triclinic La3BO3S3 in P-1 by r2SCAN -> phonon entropy at 50 K 23 J/(mol K), phonon entropy at 100 K 80 J/(mol K), phonon entropy at 200 K 183 J/(mol K), phonon entropy at 298 K 258 J/(mol K), phonon entropy at 600 K 410 J/(mol K), phonon entropy at 1000 K 530 J/(mol K)
Mn3Cr4CmO12 in Im-3 by r2SCAN+U -> phonon entropy at 50 K 0.11 k_B per atom, phonon entropy at 100 K 0.45 k_B per atom, phonon entropy at 200 K 1.27 k_B per atom, phonon entropy at 298 K 2.04 k_B per atom, phonon entropy at 600 K 3.81 k_B per atom, phonon entropy at 1000 K 5.27 k_B per atom
rhombohedral calcium manganese selenide CaMnSe2 in R-3m by r2SCAN -> phonon entropy at 50 K 16.4 J/(mol K), phonon entropy at 100 K 54.8 J/(mol K), phonon entropy at 200 K 112.4 J/(mol K), phonon entropy at 298 K 150.0 J/(mol K), phonon entropy at 600 K 218.0 J/(mol K), phonon entropy at 1000 K 268.8 J/(mol K)
tetragonal La2SrS2F4 in I4/mmm by r2SCAN -> phonon entropy at 50 K 18.9 J/(mol K), phonon entropy at 100 K 74.7 J/(mol K), phonon entropy at 200 K 181.8 J/(mol K), phonon entropy at 298 K 261.0 J/(mol K), phonon entropy at 600 K 410.4 J/(mol K), phonon entropy at 1000 K 522.9 J/(mol K)
orthorhombic cadmium zinc oxide Cd2ZnO3 in Imm2 by r2SCAN -> phonon entropy at 50 K 23.4 J/(mol K), phonon entropy at 100 K 58.2 J/(mol K), phonon entropy at 200 K 117.0 J/(mol K), phonon entropy at 298 K 163.2 J/(mol K), phonon entropy at 600 K 258.0 J/(mol K), phonon entropy at 1000 K 332.4 J/(mol K)
monoclinic Ca2TeO5 in C2/c by r2SCAN -> phonon entropy at 50 K 7.2 J/(mol K), phonon entropy at 100 K 32.8 J/(mol K), phonon entropy at 200 K 94.4 J/(mol K), phonon entropy at 298 K 148.8 J/(mol K), phonon entropy at 600 K 268.8 J/(mol K), phonon entropy at 1000 K 365.6 J/(mol K)
tetragonal SrAl4 intermetallic in I4/mmm by r2SCAN -> phonon entropy at 50 K 12.0 J/(mol K), phonon entropy at 100 K 43.5 J/(mol K), phonon entropy at 200 K 103.0 J/(mol K), phonon entropy at 298 K 146.5 J/(mol K), phonon entropy at 600 K 229.0 J/(mol K), phonon entropy at 1000 K 292.0 J/(mol K)
hexagonal beryllium oxide (BeO) in P63/m by r2SCAN -> phonon entropy at 50 K 0.2 J/(mol K), phonon entropy at 100 K 1.4 J/(mol K), phonon entropy at 200 K 7.4 J/(mol K), phonon entropy at 298 K 15.8 J/(mol K), phonon entropy at 600 K 39.8 J/(mol K), phonon entropy at 1000 K 62.2 J/(mol K) [experimental value: BeO (bromellite, P63mc): standard entropy 3.37 cal/(mol K) (298 K)]
monoclinic yttrium copper selenide YCuSe2 in C2/m by r2SCAN -> phonon entropy at 50 K 18.4 J/(mol K), phonon entropy at 100 K 56.4 J/(mol K), phonon entropy at 200 K 114.0 J/(mol K), phonon entropy at 298 K 151.6 J/(mol K), phonon entropy at 600 K 220.0 J/(mol K), phonon entropy at 1000 K 270.4 J/(mol K)
rhombohedral tin telluride Sn3Te4 in R-3m by r2SCAN+rVV10 -> phonon entropy at 50 K 70.0 J/(mol K), phonon entropy at 100 K 160.3 J/(mol K), phonon entropy at 200 K 271.6 J/(mol K), phonon entropy at 298 K 339.5 J/(mol K), phonon entropy at 600 K 460.6 J/(mol K), phonon entropy at 1000 K 549.5 J/(mol K)
AgSc5Se8 in F-43m by r2SCAN+rVV10 -> phonon entropy at 50 K 64 J/(mol K), phonon entropy at 100 K 182 J/(mol K), phonon entropy at 200 K 372 J/(mol K), phonon entropy at 298 K 500 J/(mol K), phonon entropy at 600 K 736 J/(mol K), phonon entropy at 1000 K 914 J/(mol K)
monoclinic zinc manganese indium sulfide ZnMnIn4S8 in Cm by r2SCAN+rVV10 -> phonon entropy at 50 K 60 J/(mol K), phonon entropy at 100 K 158 J/(mol K), phonon entropy at 200 K 329 J/(mol K), phonon entropy at 298 K 451 J/(mol K), phonon entropy at 600 K 683 J/(mol K), phonon entropy at 1000 K 858 J/(mol K)